{"compound": "V2HoCaO6", "space_group": "Pc", "method": "HSE06", "remark": "4f moments left out", "total magnetic moment [μB/formula unit]": 0.00}
{"compound": "Ti4MgN4", "space_group": "I4/m", "method": "r2SCAN", "magnetic moment [μB/formula unit]": 0.00}
{"compound": "manganese(II) orthosilicate (Mn2SiO4)", "space_group": "Pnma", "method": "HSE06", "magnetic moment per formula unit [μB]": 0.00}
{"compound": "NiPt2Cu3", "space_group": "Pmmm", "method": "HSE06", "remark": "another spin order may be lower", "magnetic moment [μB per formula unit]": 1.58}
{"compound": "Fe3Se2S", "space_group": "Pmmn", "method": "r2SCAN", "net magnetic moment [μB per formula unit]": 0.00}
{"compound": "Pt5Rh5Ru2", "space_group": "C2/m", "method": "r2SCAN", "total magnetic moment per formula unit [μB]": 0.00}
{"compound": "Tm2O2Te", "space_group": "P-3m1", "method": "PBEsol", "remark": "other calculations of this phase find no net moment", "magnetic moment [μB/formula unit]": 3.33}
{"compound": "Sn2YLuBaSe", "space_group": "Amm2", "method": "r²SCAN+rVV10", "magnetic moment [μB per formula unit]": 0.00}
{"compound": "Ag16Cd7Ge8WTe8Se24", "space_group": "P1", "method": "r²SCAN+rVV10", "total spin moment [μB/formula unit]": 0.00}
{"compound": "Cr3SiO8", "space_group": "Pmmm", "method": "MS2", "remark": "another spin order may be lower", "net moment per formula unit [μB]": 6.0}
{"compound": "K2Ag2PuS4", "space_group": "C2/m", "method": "r2SCAN", "magnetic moment per formula unit [μB]": 0.00}
{"compound": "PbMn3", "space_group": "Pm-3m", "method": "r2SCAN", "remark": "not the ground state", "net moment [μB/formula unit]": 12.03}
{"compound": "Ni4HfP2", "space_group": "P4_2/mnm", "method": "r2SCAN", "magnetic moment [μB per formula unit]": 0.00}
{"compound": "GaCuCoRu", "space_group": "P4mm", "method": "vdW-DF-cx", "remark": "another spin order may be lower", "net moment per formula unit [μB]": 1.45}
{"compound": "Ti6ON5", "space_group": "C2/m", "method": "r2SCAN", "magnetic moment per formula unit [μB]": 0.00}
{"compound": "CsPtPS4", "space_group": "I4/mcm", "method": "PBE", "total spin moment per formula unit [μB]": 0.00}
{"compound": "Mn2CuSe4", "space_group": "C2/m", "method": "r2SCAN", "remark": "another spin order may be lower", "total spin moment [μB/formula unit]": 7.00}
{"compound": "In2KAs2", "space_group": "R-3m", "method": "vdW-DF3-opt2", "magnetic moment per formula unit [μB]": 0.00}
{"compound": "Pb2FeZr6", "space_group": "P-62m", "method": "r2SCAN", "total magnetic moment [μB per formula unit]": 0.00}
{"compound": "Ni2LiF6", "space_group": "Cmmm", "method": "r²SCAN+U", "remark": "the magnetic order is undecided", "magnetic moment [μB per formula unit]": 2.00}
{"compound": "lead nickel vanadate (PbNi2V2O8)", "space_group": "R-3", "method": "r²SCAN+U", "net magnetic moment [μB/formula unit]": 0.00}
{"compound": "InCo2Ta2", "space_group": "P4/mbm", "method": "r2SCAN", "total spin moment [μB per formula unit]": 0.00}
{"compound": "CdCu2GeTeS3", "space_group": "Cm", "method": "r²SCAN+rVV10", "total magnetic moment [μB/formula unit]": 0.00}
{"compound": "Pd16S7", "space_group": "I-43m", "method": "r2SCAN", "net magnetic moment [μB per formula unit]": 0.00}
{"compound": "PaTh3N", "space_group": "Pm-3m", "method": "r2SCAN", "total magnetic moment per formula unit [μB]": 0.00}
{"compound": "MnBeK4S4", "space_group": "P4_2/mmc", "method": "r2SCAN", "total magnetic moment per formula unit [μB]": 0.00}
{"compound": "Os2PuGe2", "space_group": "I4/mmm", "method": "HSE06", "remark": "another spin order may be lower", "net magnetic moment [μB/formula unit]": 5.31}
{"compound": "cuprous selenide (Cu2Se)", "space_group": "P4_32_12", "method": "r²SCAN+rVV10", "magnetic moment [μB/formula unit]": 0.00}
{"compound": "magnesium diselenite (MgSe2O5)", "space_group": "Pbcn", "method": "HSE06", "net magnetic moment per f.u. [μ_B]": 0.00}
{"compound": "AlNi3Mn2S8", "space_group": "R-3m", "method": "r²SCAN+rVV10", "remark": "another spin order may be lower", "total spin moment [μB per formula unit]": 6.48}
{"compound": "RuFeF6", "space_group": "P-1", "method": "PBE+U", "magnetic moment [μB per formula unit]": 0.00}
{"compound": "CsCaPO4", "space_group": "P31c", "method": "r²SCAN+rVV10", "magnetic moment per formula unit [μB]": 0.00}